CaIrSn (P-62m) | r²SCAN | average Bader charge of Ca 1.37 e | average Bader charge of Ir -1.60 e | average Bader charge of Sn 0.23 e
LiNiBr4 (I-4) | GGA-PBEsol | E_form -0.72 eV atom⁻¹